Formula  Symmetry  Method  Remark  Result
PbP  R3m, No. 160  r2SCAN+rVV10  -  unit cell volume (hexagonal axes, Z = 6) 336.6 Å³
Ru4CoNi5  P2/m  DFT-r2SCAN  doubtful  unit cell volume 120.6 Å³; number of formula units Z 1
SnSiO4  Cmmm, No. 65  rigid-ion Morse (force field)  -  unit cell volume (12 atoms) 121.0 Å³
InY4S3  I4/mmm, No. 139  DFT-HSE06  -  unit cell volume 373.0 Å³; number of formula units Z 2
Al3CrLa2  P63/mmc, No. 194  DFT-r2SCAN  -  unit cell volume 269.5 Å³; number of atoms in the cell 12; volume per atom 22.46 Å³
Sn2Ge7Si  Cm, No. 8  DFT-HSE06  -  unit cell volume 495.8 Å³; number of formula units Z 2; volume per atom 24.79 Å³
CdZnTe2  P3m1  bond-order (force field)  -  unit cell volume 245.6 Å³; number of formula units Z 2; volume per atom 30.70 Å³
Ni2SbPS6  P31m  rev-vdW-DF2  -  unit cell volume 189.9 Å³; number of formula units Z 1
Nb2Ag  I4/mmm  vdW-DF3-opt1  -  unit cell volume 103.9 Å³; number of atoms in the cell 6
IrPtSnSiSb  P21/c  r2SCAN+rVV10  -  unit cell volume (80 atoms) 1572 Å³; volume per atom 19.65 Å³
PtTeI8  C2  optB86b-vdW  -  unit cell volume 749.4 Å³; number of atoms in the cell 20
Lu3MgO  Pm-3m, No. 221  DFT-PBEsol  -  unit cell volume (Z = 1) 100.4 Å³; volume per atom 20.09 Å³
t-ZrO2  -  r2SCAN+rVV10  -  unit cell volume (6 atoms) 67.20 Å³
Al2AgO3I  Cm, No. 8  SevenNet-0 (machine-learned potential)  doubtful: it relaxed to a cell whose proportions differ from the given one's by over 8%  unit cell volume 233.9 Å³; number of formula units Z 2
GaN  P63/mmc, No. 194  GFN1-xTB (tight binding)  -  unit cell volume 45.18 Å³; number of formula units Z 2
Ir2BaB2H  P4/mmm, No. 123  DFT-r2SCAN  -  unit cell volume 179.5 Å³; number of formula units Z 2
V2KCl6  P-31m, No. 162  DFT-PBEsol  -  unit cell volume 230.5 Å³; number of atoms in the cell 9; volume per atom 25.61 Å³
RhIr  P-6m2, No. 187  optB88-vdW  -  unit cell volume (Z = 1) 28.84 Å³; volume per atom 14.42 Å³
Cr2MgTe3  P63/mmc, No. 194  DFT-r2SCAN  -  unit cell volume (12 atoms) 295.0 Å³; volume per atom 24.58 Å³
GdRbTe2O8  C2/c, No. 15  DFT-r2SCAN  -  unit cell volume 651.4 Å³; number of atoms in the cell 48
Hf6C5As2  P-3m1  r2SCAN+rVV10  -  unit cell volume (13 atoms) 182.7 Å³
TaZrHfN3  P-3m1, No. 164  PET-OMat-S (machine-learned potential)  -  unit cell volume (Z = 2) 138.0 Å³
ZrCdO2Se  P4/mmm, No. 123  DFT-PBEsol  -  unit cell volume 90.16 Å³; number of formula units Z 1
SnCr5Se8  Cm, No. 8  DFT-r2SCAN  -  unit cell volume 615.2 Å³; number of atoms in the cell 28